{"compound": "Ti2ZnAl", "space_group": "P4/mmm", "method": "DFT (PBEsol)", "volume of the conventional unit cell (Z = 1) [Å³]": 61.06, "volume per atom [Å³]": 15.27}
{"compound": "Al2AsI", "space_group": "Cm", "method": "rVV10", "cell volume (Z = 6) [Å³]": 703.8}
{"compound": "Cu3N (tricopper nitride)", "space_group": "#221", "method": "r²SCAN+D3(BJ)", "cell volume (4 atoms) [Å³]": 53.86, "volume per atom [Å³]": 13.46}
{"compound": "ZrCl (zirconium(I) chloride)", "space_group": "#166", "method": "PBE+D3(BJ)", "volume of the unit cell (hexagonal axes) [Å³]": 266.1, "number of formula units Z": 6, "volume per atom [Å³]": 22.17}
{"compound": "TiRhCu2", "space_group": "#139", "method": "DFT (r2SCAN)", "unit cell volume [Å³]": 103.7, "number of atoms in the cell": 8}
{"compound": "Y2Ag2In3", "space_group": "#12", "method": "hybrid DFT (HSE06)", "unit cell volume (14 atoms) [Å³]": 330.5}
{"compound": "PdNiSi2", "space_group": "#31", "method": "DFT-LDA", "volume of the unit cell [Å³]": 104.3, "number of atoms in the cell": 8, "volume per atom [Å³]": 13.04}
{"compound": "TaNb5Mo6", "space_group": "Immm", "method": "SevenNet-0 (machine-learned potential)", "volume of the conventional unit cell [Å³]": 408.2, "number of atoms in the cell": 24}
{"compound": "Ta2CoAl4", "space_group": "#8", "method": "HSE12s", "conventional cell volume [Å³]": 217.8, "number of atoms in the cell": 14, "volume per atom [Å³]": 15.55}
{"compound": "Pd3Te2", "space_group": "#63", "method": "DFT (r2SCAN)", "unit-cell volume (Z = 4) [Å³]": 396.6}
{"compound": "KB3O5", "space_group": "P21/c", "method": "AM05", "unit cell volume (Z = 12) [Å³]": 1345, "volume per atom [Å³]": 12.45}
{"compound": "Sr2RuSnO6", "space_group": "#87", "method": "MACE-MPA-0 (machine-learned potential)", "cell volume [Å³]": 264.8, "number of atoms in the cell": 20}